Calculated properties

Compound & Symmetry & Method & Direction-averaged CLTE at 300 K [ppm/°C] & Grüneisen constant γ at 300 K & Cp (300 K) [J/(mol K)] & S(298.15 K) [J/(mol K)] & observed \\
\hline
Si3GeO8 & C2 & PET-OMAD-S (machine-learned potential) & 22.61 & 0.526 & 192.4 & 200.5 & - \\
Ga3BP4 & P-4m2 & r²SCAN & 5.012 & 0.797 & 165.44 & 174.88 & - \\
Sr3NBi & Pm-3m & PET-OMAD-S (machine-learned potential) & 17.37 & 1.724 & 121.25 & 203.90 & - \\
α-cristobalite GeO2 & P41212 & r²SCAN & 15.87 & 0.489 & 52.80 & 58.29 & GeO2 (amorphous): linear thermal expansion coefficient = 7.7 10⁻⁶/K (mean coefficient), Grüneisen parameter = 0.2 (293 K); GeO2 (hexagonal, P3121): heat capacity = 52.1 J/(mol K); GeO2 (phase not stated): standard entropy = 13.21 cal/(mol K) (298 K) \\